Calculated properties

formula	symmetry	functional	result
Sb2AsBi	I-42d	r²SCAN	conventional cell volume 443.8 Å³; number of atoms in the cell 16
Cs2MgBe2Se4	C2/m	r2SCAN+rVV10	conventional cell volume (18 atoms) 452.3 Å³
La2NiAg intermetallic	R3m	r²SCAN	conventional cell volume (hexagonal axes, Z = 3) 334.2 Å³
GaAl3AsSb3	Amm2	r²SCAN	conventional cell volume 443.5 Å³; number of formula units Z 2